| formula | symmetry | case | method | calculated band gap [eV] | experimental value |
|---|---|---|---|---|---|
| thallium barium iridium oxide TlBa₃IrO₆ | R3̄c, #167 | - | HSE06 | 1.30 | - |
| intermetallic HfIr₂ | Cmmm, #65 | - | PBEsol | 0.00 | - |
| indium tin oxide In₃SnO₆ | R3̄, #148 | - | HSE06 | 0.00 | - |
| K₂O₁₂Te₃U | R3̄m, #166 | - | HSE06 | 0.00 | - |
| delta-O₁₂Y₄Zr₃(0001) slab | - | thickness t = 8.8 Å | HSE06 | 6.11 | - |
| Cs2Cd3Te4 | Ibam | - | HSE06 | 2.49 | band gap 2.45 eV (direct) |
| BaCaNbO₆Ta | F4̄3m, #216 | uniaxially strained by +3% along [001] | r2SCAN | 0.00 | - |
| Sr3Pt3Cu | C2/m | - | r2SCAN | 0.00 | - |
| alpha-MoB2 | P6/mmm | +0.5% uniaxial strain along [1-100] | HSE06 | 0.00 | unstrained MoB2 (hexagonal, P6/mmm): band gap 0 eV (metallic, no gap) |
| CaSn2P2 | R-3m | - | HSE06 | 0.00 | - |
| calcium magnesium copper arsenide Ca₂MgCu₃As₄ | P4̄m2, #115 | - | r2SCAN | 0.00 | - |
| FO₃V₂ | Amm2, #38 | - | HSE06 | 2.00 | - |